[r2SCAN+DMFT at 600 K with no U on the anions] Nb3VO5 [P21/m, #11]: weight of the conductivity under 0.5 eV by DMFT, as a share of the bands' = 70 %, daylight transmittance of a metal's 10 nm film by DMFT = 44 %, solar absorptance of a metal's flat surface by DMFT = 45 %, absorption coefficient at 633 nm by DMFT = 49.3 per μm, reflectance at 633 nm by DMFT = 53 %, gap of the paramagnet in DMFT's optics = 0.0 eV